DFT results

Na$_2$Er$_2$HfS$_6$ [C2/m, No. 12] by r2SCAN (remark: 4f levels left out) => energy above hull 7 meV/atom, density 4.87 g/cm³, formation energy with spin-orbit coupling -2.044 eV/atom
CsNa$_2$CuCl$_4$ [Cmcm, No. 63] by r²SCAN+rVV10 => energy above hull 30 meV/atom, cohesive energy 3.35 eV/atom, density 3.21 g/cm³
TaVO$_4$ [Cmmm, No. 65] by r²SCAN+U => energy above hull 39 meV/atom, density 7.36 g/cm³, formation energy with spin-orbit coupling -2.918 eV/atom
KPuCl5 [C2/c, monoclinic] by r²SCAN+rVV10 => energy above hull 57 meV/atom, cohesive energy 3.76 eV/atom, density 3.66 g/cm³, formation energy with spin-orbit coupling -2.183 eV/atom
CsPtIO$_6$ [P312, No. 149] by r2SCAN => energy above hull 3 meV/atom, cohesive energy 3.52 eV/atom, density 5.71 g/cm³, formation energy with spin-orbit coupling -0.777 eV/atom
KTbCr$_2$O$_8$ [P2$_1$2$_1$2$_1$, No. 19] by r2SCAN (remark: 4f levels left out) => energy above hull 0.0 meV/atom, density 4.04 g/cm³
RbTlSiSe$_3$ [C2/m, No. 12] by r²SCAN+rVV10 => energy above hull 0.0 meV/atom, cohesive energy 3.54 eV/atom, density 5.00 g/cm³, formation energy with spin-orbit coupling -0.834 eV/atom
Rb$_2$TaBr$_4$Cl$_2$ [C2/m, No. 12] by r²SCAN+rVV10 => energy above hull 11 meV/atom, cohesive energy 3.72 eV/atom, density 4.51 g/cm³, formation energy with spin-orbit coupling -1.658 eV/atom